Computed values

Formula, Space group, Method, Remark, Result
YScTiO5, No. 62, HSE06, -, magnetic moment 0.00 μB/formula unit
Be2PtSe3, No. 9, r2SCAN, -, magnetic moment 0.00 μB/formula unit
Ga6Se, No. 166, r2SCAN, -, total spin moment per formula unit 0.00 μB
BaCu2Sb4, No. 70, r2SCAN+rVV10, -, net moment per formula unit 0.00 μB
FeRuZnGe, I4/mmm, LDA, another spin order may be lower, magnetic moment 1.49 μB/formula unit
FeIr2Mg3, P4/mmm, r2SCAN+SOC, not the ground state, total magnetic moment 3.10 μB per formula unit
NaCaFeN2, No. 19, r2SCAN, -, total spin moment 0.00 μB per formula unit
dicobalt boride, No. 140, HSE12s, doubtful: the cell isn't fully relaxed, total magnetic moment 3.76 μB/formula unit
ThI2F2, No. 166, r2SCAN+rVV10, -, net moment 0.00 μB per formula unit
LiMgF3, No. 161, r2SCAN, -, magnetic moment 0.00 μB/formula unit
KU2P3O14, No. 60, r2SCAN, -, total magnetic moment 0.00 μB/formula unit
Mn3FeSi4, R3, PBE, -, magnetic moment per formula unit 3.05 μB
hexagonal barium titanium sulfide, No. 194, r2SCAN+rVV10, -, magnetic moment 0.00 μB per formula unit
Ta2CN2, P-3m1, r2SCAN+rVV10, -, total magnetic moment per formula unit 0.00 μB
ScMoSbO6, P-1, r2SCAN, -, total magnetic moment per formula unit 0.00 μB
WMoO6, P3, r2SCAN+U, -, magnetic moment 0.00 μB/formula unit
CaGa2Al2As4, No. 164, r2SCAN, -, net magnetic moment 0.00 μB per formula unit
AgNiF4, No. 65, PBE+U, -, total spin moment 1.00 μB per formula unit
Co3Bi2S2, I213, r2SCAN+rVV10, -, magnetic moment 2.67 μB/formula unit
Na2CaMnP2O8, P-3m1, PBEsol, another spin order may be lower, total magnetic moment 5.00 μB per formula unit
Rb2CePu2S6, No. 12, r2SCAN+rVV10, -, net moment 10.00 μB per formula unit
Ta2Ru7Co, No. 156, HSEsol, another spin order may be lower, net moment 2.09 μB/formula unit
MnCo3Si4, No. 146, LDA, -, total spin moment 0.02 μB/formula unit
Hf2Fe3Ru, No. 194, r2SCAN, -, magnetic moment 6.16 μB/formula unit